Within DFT (r2SCAN), Cu3TaS4 (copper tantalum sulfide) [I-42m, No. 121] is found to have a volume of the conventional unit cell of 299.0 Å³ and a number of formula units Z of 2. MnPd [P4/mmm, No. 123] was studied in DFT-PBEsol, where its volume of the conventional unit cell equals 27.88 Å³ and its number of atoms in the cell equals 2. WTl6O12 [R-3, No. 148] was studied in hybrid DFT (HSE06), where its volume of the conventional unit cell (hexagonal axes) equals 769.6 Å³ and its number of formula units Z equals 3. Cd3Ni2Ti [Fd-3m, No. 227] was studied in DFT (r2SCAN), where its volume of the conventional unit cell (Z = 16) equals 1540 Å³ and its volume per atom equals 16.04 Å³. Within DFT (r2SCAN), Al11FeCa [C2/m, No. 12] is found to have a volume of the conventional unit cell of 433.7 Å³, a number of formula units Z of 2 and a volume per atom of 16.68 Å³. Zn2PtGe [P63/mmc, No. 194] was studied in DFT (r2SCAN), where its volume of the conventional unit cell (Z = 2) equals 127.3 Å³. Within DFT (r2SCAN), HgRhMg5 [C2/m, No. 12] is found to have a volume of the conventional unit cell of 281.1 Å³ and a number of formula units Z of 2. Within DFT-PBEsol, Co2Mn2TiZr [C2221, No. 20] is found to have a volume of the conventional unit cell of 309.8 Å³ and a number of formula units Z of 4. Within PET-OMat-S (machine-learned potential), YAlPAs [Pmm2] is found to have a volume of the conventional unit cell of 108.3 Å³ and a number of formula units Z of 1. Ce3Ag4Ge4 [Immm] was studied in DFT (r2SCAN), where its volume of the conventional unit cell (22 atoms) equals 475.6 Å³. Ti2WHfO8 [Cmm2, No. 35] was studied in DFT-PBE, where its volume of the conventional unit cell (Z = 2) equals 275.6 Å³. Within TM, WB4 [P63/mmc] is found to have a volume of the conventional unit cell of 81.63 Å³, a number of atoms in the cell of 10 and a volume per atom of 8.163 Å³. Within DFT-PBEsol, Ga2AsCl [Pmn21, No. 31] is found to have a volume of the conventional unit cell of 208.0 Å³ and a number of formula units Z of 2. Within DFT (r2SCAN), BaPbSe2 [Fd-3m] is found to have a volume of the conventional unit cell (Z = 16) of 2115 Å³ and a volume per atom of 33.05 Å³. AlNbSc2B8 [P6/mmm, No. 191] was studied in DFT (r2SCAN), where its volume of the conventional unit cell (12 atoms) equals 112.1 Å³ and its volume per atom equals 9.340 Å³. Within DFT (r2SCAN), SbP3 [R3] is found to have a volume of the conventional unit cell (hexagonal axes, Z = 3) of 276.5 Å³. HfSn2WSe8 [P3m1] was studied in rev-vdW-DF2, where its volume of the conventional unit cell equals 295.1 Å³, its number of atoms in the cell equals 12 and its volume per atom equals 24.59 Å³. IrCa2 [Fm-3m, No. 225] was studied in mBEEF, where its volume of the conventional unit cell equals 331.1 Å³ and its number of formula units Z equals 4. Within RPBE, fcc cobalt is found to have a volume of the conventional unit cell of 44.95 Å³ and a number of atoms in the cell of 4. TiPb3O6 [R3, No. 146] was studied in DFT (r2SCAN), where its volume of the conventional unit cell (hexagonal axes) equals 413.7 Å³ and its number of formula units Z equals 3. PdPt2Y [P4/mmm, No. 123] was studied in DFT-PBEsol, where its volume of the conventional unit cell equals 66.97 Å³ and its number of formula units Z equals 1. Within DFT (r2SCAN), ZnHfErSi2 [Cmcm, No. 63] is found to have a volume of the conventional unit cell (Z = 4) of 360.0 Å³. Within DFT (r2SCAN), Fe2S3 (ferric sulfide) [R-3c, No. 167] is found to have a volume of the conventional unit cell (hexagonal axes) of 508.8 Å³ and a number of atoms in the cell of 30. TlAlBr4 [C2/m] was studied in rev-vdW-DF2, where its volume of the conventional unit cell equals 356.8 Å³ and its number of atoms in the cell equals 12. Within rVV10, PH4Br [P4/nmm] is found to have a volume of the conventional unit cell (12 atoms) of 155.4 Å³ and a volume per atom of 12.95 Å³. Within DFT (r2SCAN), ZnAg3Ca4 [Pmm2, No. 25] is found to have a volume of the conventional unit cell (8 atoms) of 213.2 Å³ and a volume per atom of 26.65 Å³. Within DFT (r2SCAN), GdZr6VO16 [P1] is found to have a volume of the conventional unit cell of 286.3 Å³ and a number of atoms in the cell of 24. Within r²SCAN+D3(BJ)-ATM, BaO4Br2 [Ccce] is found to have a volume of the conventional unit cell of 527.4 Å³, a number of formula units Z of 4 and a volume per atom of 18.84 Å³. hexagonal antiperovskite Ba3SbN [P63/mmc] was studied in DFT (r2SCAN), where its volume of the conventional unit cell equals 333.5 Å³, its number of formula units Z equals 2 and its volume per atom equals 33.35 Å³. Within HSE12s, Mg2Sb3As [C2, No. 5] is found to have a volume of the conventional unit cell of 349.8 Å³ and a number of formula units Z of 2. Ti2TaHfSe8 [Cm, No. 8] was studied in r²SCAN+D3(BJ), where its volume of the conventional unit cell equals 546.4 Å³ and its number of formula units Z equals 2. orthorhombic CoMnSi was studied in DFT (r2SCAN), where its volume of the conventional unit cell equals 143.9 Å³ and its number of atoms in the cell equals 12.